First-principles data

## InAg$_{2}$N$_{2}$I in #119
SevenNet-0 (machine-learned potential) results
cell volume: 218.5 Å³
number of formula units Z: 2

## NiTi$_{4}$H$_{5}$ in #36
r2SCAN meta-GGA results
unit-cell volume: 361.6 Å³
number of atoms in the cell: 40

## tantalum pentoxide in #59
DFT (PBE) results
unit cell volume: 194.3 Å³
number of atoms in the cell: 14
volume per atom: 13.88 Å³

## MoSiC$_{2}$ in #160
r2SCAN meta-GGA results
cell volume V (hexagonal axes, 12 atoms): 139.3 Å³
volume per atom: 11.61 Å³